Computed values

[r2SCAN] tetragonal Mn2Pd3 (I4/mmm, No. 139): states at the Fermi level = 0.28 per eV per atom
[HSE06 + spin-orbit coupling] junction between ZnxCd1−xSe (x = 0.125) and HgxMg1−xSe (x = 0.5) on a (001) GaSb substrate: electron barrier from the first layer into the second = -0.114 eV, hole barrier from the first layer into the second = 0.057 eV, theoretical first layer's gap = 1.415 eV, theoretical second layer's gap = 1.359 eV